| crystal | symmetry | theory | remark | result |
|---|---|---|---|---|
| SbTeI (antimony telluroiodide) | P3m1 | r²SCAN+rVV10 | - | unit cell volume (Z = 1) 109.1 Å³ |
| Mo2SnN | P63/mmc | HSE06 | - | cell volume (8 atoms) 116.9 Å³ |
| BP (boron phosphide) | P42/mnm | r2SCAN | - | cell volume V 98.21 Å³; number of atoms in the cell 8 |
| La4Nb4W5O27 | P4/mmm | r2SCAN | - | unit-cell volume 546.8 Å³; number of formula units Z 1 |
| Sn6C5Ge | P3m1 | r²SCAN+rVV10 | - | unit cell volume (Z = 1) 211.8 Å³ |
| SrCdIn | C2/m | HSE06 | - | cell volume (12 atoms) 356.8 Å³; volume per atom 29.73 Å³ |
| spinel CuAl5S8 | - | r²SCAN+rVV10 | - | volume of the conventional unit cell 977.2 Å³; number of formula units Z 4 |
| NaBa2Lu5O10 | P21/c | HSE06 | - | volume of the conventional unit cell 528.1 Å³; number of atoms in the cell 36 |
| ScNiSn | F-43m | rev-vdW-DF2 | - | volume of the conventional unit cell (12 atoms) 230.7 Å³ |
| LiCu | P4/nmm | r²SCAN+rVV10 | - | unit cell volume 53.92 Å³; number of atoms in the cell 4; volume per atom 13.48 Å³ |
| YScInN3 | Imm2 | r2SCAN | - | conventional cell volume 155.6 Å³; number of atoms in the cell 12 |
| CsPdBr3 | C2/m | r²SCAN+rVV10 | - | volume of the unit cell (20 atoms) 739.2 Å³ |
| GdMn2Si2 | I4/mmm | PET-OMat-S (machine-learned potential) | - | cell volume V 157.5 Å³; number of atoms in the cell 10 |
| KCu4Sb2 | R-3m | r2SCAN | - | cell volume (hexagonal axes, 21 atoms) 433.6 Å³ |
| TiAl2 | P21/m | PBEsol | doubtful: it relaxed to a cell whose proportions differ from the given one's by over 8% | unit-cell volume (6 atoms) 94.97 Å³ |
| Zr2TiCu2In3 | Amm2 | HSE03 | - | volume of the conventional unit cell 303.8 Å³; number of atoms in the cell 16 |
| defect chalcopyrite magnesium gallium selenide | - | r²SCAN+rVV10 | - | unit-cell volume (14 atoms) 351.3 Å³; volume per atom 25.09 Å³ |
| GaS | R-3m | r²SCAN+D3(BJ)-ATM | - | cell volume (hexagonal axes) 261.0 Å³; number of formula units Z 6 |
| Cu2InAlTe4 | I-42m | LDA | - | unit cell volume 439.9 Å³; number of formula units Z 2 |
| rock-salt TaC | Fm-3m | PBE | - | unit-cell volume 89.85 Å³; number of formula units Z 4 |
| TiRu2Al | P4/mmm | r2SCAN | - | cell volume 55.50 Å³; number of atoms in the cell 4 |
| ordered Hf2In0.5Ga0.5 | C2/m | PBEsol | - | volume of the unit cell (12 atoms) 243.7 Å³ |
| La2Ni7Al3 | P2/m | r²SCAN+rVV10 | - | unit-cell volume 180.8 Å³; number of atoms in the cell 12 |
| La4Cu3Sb8 | I-42m | r²SCAN+rVV10 | - | unit cell volume (30 atoms) 783.3 Å³ |
| L12 Cu3Au | Pm-3m | B3LYP | - | unit cell volume 56.76 Å³; number of atoms in the cell 4 |
| Au7AgCuSn3 | Imm2 | r2SCAN | - | volume of the conventional unit cell (24 atoms) 443.3 Å³ |
| RhPt2Zn | Cmmm | PET-OMat-S (machine-learned potential) | - | unit cell volume (Z = 2) 117.7 Å³ |
| TaHfC2 | P-3m1 | PBE | - | unit cell volume 50.13 Å³; number of atoms in the cell 4 |
| Rb2PdP2 | Cmcm | r2SCAN | - | volume of the conventional unit cell (Z = 4) 579.2 Å³; volume per atom 28.96 Å³ |
| CuV2O6 | P-1 | r²SCAN+U | - | conventional cell volume 110.5 Å³; number of atoms in the cell 9 |
| Sr2PdAg | P4/mmm | AM05 | - | unit-cell volume (4 atoms) 107.0 Å³; volume per atom 26.76 Å³ |
| Ni5MnO6 | C2/m | r²SCAN+U | - | unit-cell volume (24 atoms) 226.1 Å³ |